[r2SCAN+rVV10] Im-3m Mo(100) on P-6m2 WC(10-10): work of separation = 5.35 J/m^2, shortest distance across the interface = 2.03 Å, Φ(Mo) − Φ(WC) = -1.61 eV
[r²SCAN] monoclinic Fe2PSe3 (Pm): minimum iron–phosphorus bond distance d_min = 2.23 Å, minimum iron–selenium bond distance d_min = 2.33 Å, minimum phosphorus–selenium bond distance d_min = 2.38 Å
[PBEsol+DMFT] orthorhombic Cu3Rh (Pmmm), on the lattice of AuCu3: max. long-lived d moment (PM state) = 0.250 μ_B, instantaneous d-shell moment (maximum over sites) = 1.180 μ_B, quasiparticle mass renormalization = 1.258
[HSE] monoclinic PuTh2Ba3N6 (C2/m): calculated smallest direct band-gap energy E_g,dir = 0.77 eV
[r²SCAN] tetragonal Ru3VSi2 (P4/mmm): reflectivity (450 nm) = 53 %, reflectivity (550 nm) = 49 %, reflectivity (633 nm) = 49 %, reflectivity (650 nm) = 49 %
[r2SCAN + spin-orbit coupling] monoclinic Ga2Ba3Sb4 (C2/m), valence-band holes (remark: The undoped crystal's own electrons and holes change the coefficient by 10 μV/K or more up to 10²⁰ per cm³ at 300 K, up to 10²¹ at 600 K and up to 10²¹ at 900 K, and the second set's often at heavier doping and lower temperature too. Those values, of which some even have their sign reversed, hang on the overlap, and on giving electrons and holes the same relaxation time. r2SCAN can close a real gap. HSE06 gives these bands no gap): thermopower S with 1e+19 carriers/cm³ at 300 K = -6 uV/K, thermopower S with 1e+20 carriers/cm³ at 300 K = 0 uV/K, thermopower S with 1e+21 carriers/cm³ at 300 K = 38 uV/K
[r²SCAN] tetragonal SrBaGe (P4/nmm): average QTAIM charge of Ba = 1.14 e, average QTAIM charge of Sr = 1.22 e, average QTAIM charge of Ge = -2.36 e
[r²SCAN] orthorhombic Nb2N (diniobium nitride) (Pnnm): resistivity–mean free path product along the worst axis = 12.0 ×10⁻¹⁶ Ω m²
[r2SCAN+rVV10] rhombohedral IrAg2KCl6 (R-3): DOS effective mass m_d* of the conduction band = 14 m₀, effective DOS N_c (T = 300 K) = 1.3e+21 cm^-3, energy separation to the next conduction band = 0.01 eV, hole mass = 3.1 m₀, m_h* (DOS) = 7.0 m₀, effective valence band density of states (300 K) = 4.7e+20 cm^-3
[r2SCAN shifted to the HSE06 gap] rhombohedral K2HF (R-3m): refractive index n (λ → ∞) = 1.49, optical dielectric constant = 2.22, n(589 nm) = 1.51, long-wavelength refractive-index anisotropy = 0.002, birefringence value (Δn) at λ = 589 nm = 0.003, Abbe number V_d = 33
[r²SCAN] tetragonal Sn3AuK (I4mm): wavelength of the dip in reflectivity = 600 nm, dip reflectance = 47 %
[r²SCAN] hexagonal Sn6Fe6Hf (P6/mmm): largest local spin moment inside an integration sphere = 2.70 μ_B, energy of the lowest competing magnetic order relative to the lowest altermagnetic order = -295 meV per magnetic atom